First-principles data

| formula | symmetry | functional | result |
|---|---|---|---|
| trigonal TiReS3Se | No. 156 | rVV10 | volume of the conventional unit cell 116.9 Å³; number of formula units Z 1 |
| cubic Mo6RuNi | No. 200 | r2SCAN meta-GGA | volume of the conventional unit cell 118.6 Å³; number of atoms in the cell 8 |
| chalcopyrite AgTlSe2 | - | AM05 | volume of the conventional unit cell 474.2 Å³; number of atoms in the cell 16; volume per atom 29.64 Å³ |
| α-boric oxide | - | r2SCAN meta-GGA | volume of the conventional unit cell (15 atoms) 137.4 Å³ |
| hexagonal LaPrAl | No. 194 | r2SCAN meta-GGA | volume of the conventional unit cell (6 atoms) 181.9 Å³; volume per atom 30.31 Å³ |
| monoclinic Co2AlGe2 | No. 12 | r2SCAN meta-GGA | volume of the conventional unit cell (Z = 2) 132.1 Å³ |
| trigonal LuGa4AlP6 | No. 156 | HISS | volume of the conventional unit cell 257.1 Å³; number of atoms in the cell 12 |
| beta-PtAl | - | DFT (PBEsol) | volume of the conventional unit cell (2 atoms) 28.66 Å³ |